DFT results

formula; symmetry; system; theory; remark; result
Na3MnH6; R-3; -3.6% biaxial strain in the (11-20) plane, other dimensions held; HSE06; -; total magnetic moment per atom 0.20 μB/atom
WTa₃; Cmmm; -; GAM; -; frequency of the lowest Γ-point optical mode (negative values denote imaginary frequencies) 69.70 cm-1
Al₄Se₃O₂; C2/m; -; PET-MAD-S 1.6 (machine-learned potential); -; frequency of the lowest Γ-point optical mode (negative values denote imaginary frequencies) 38.58 cm-1
RbUH₂Br₈; P-1; -; r2SCAN+rVV10; -; "energy above hull (E_hull) 22 meV per atom; cohesive energy (E_coh) 3.09 eV/atom; crystallographic density Dx 4.03 g/cc; ΔHf (incl. SOC) -1.156 eV/atom"
Sn₃SiGe₄; Cm; at a pressure of 1.5 GPa; PBEsol; -; average DOS within approximately ±0.2 eV of the Fermi level 0.118 states/eV per atom
Ba₂Zn₇Cd; P-4m2; +2% [110] uniaxial strain; r2SCAN-L; -; theoretical band-gap energy 0.00 eV
NaGaO₂; -; film, in (010) orientation,, ~7 Å thick, outermost Na replaced by Ag; PBEsol; -; conduction band minimum below the vacuum level 4.96 eV
MnGe₇O₁₆; Cmmm; -; HSE06; -; theoretical band-gap energy 3.17 eV
WMoSeS₃; P3m1; -; r2SCAN+rVV10; -; "rigidity modulus 40.5 GPa; Young modulus 98.2 GPa; Poisson's ratio 0.21; crystallographic density Dx 6.73 g/cc; incompressibility K 40.6 GPa; universal elastic anisotropy index 5.4"
Sr₄Se₃Te; Pmmm; -; r2SCAN; -; "crystallographic density Dx 4.540 g/cc; mean NN distance 3.157 angstrom; unit-cell edge length a 4.511 angstrom; b-axis lattice constant 6.407 angstrom; cell parameter along the c axis 9.048 angstrom; average distance between Sr and its 6 nearest neighbours 3.198 angstrom"
Na3V3O8; C2/m; -; r2SCAN+U; -; "nearest-neighbour V–O distance 1.65 angstrom; nearest-neighbour Na–O distance 2.24 angstrom"
Ca₂Pd₃Ge; R-3m; -; r2SCAN; -; "partial DOS of Ca 3d states at EF per eV and Ca atom 0.18; partial DOS of Pd 4d states at EF per eV and Pd atom 0.13; partial DOS of Ge 4s states at EF per eV and Ge atom 0.074; partial DOS of Ge 4p states at EF per eV and Ge atom 0.24"
I4/mcm Ta2Si(112) on F-43m CdSe(111)A; -; -; r2SCAN+rVV10 with HSE06 band edges; this method failed a lab check: a barrier's change between two metals on one substrate; "n-type SBH -0.0397 eV; p-type SBH 1.43 eV"
Ag₂MgP₂S₆; C2/c; -; r2SCAN+rVV10; -; "C11 114 GPa; C12 49.2 GPa; C13 13.7 GPa; C22 118 GPa; C23 13.5 GPa; C33 43.3 GPa"
C₈H₁₅NO₂; P-1; -; r2SCAN+rVV10; -; "nearest-neighbour H–N distance 1.04 angstrom; nearest-neighbour C–H distance 1.09 angstrom; nearest-neighbour C–O distance 1.26 angstrom"
La₂YSb₃; P-3m1; -; r2SCAN+rVV10; -; average volume per atom 33.0 A^3/atom